r2SCAN gives Ca2Al3Ga5 in Amm2 (remark: doubtful) a ΔE relative to the C222 configuration of 65.85 meV per atom.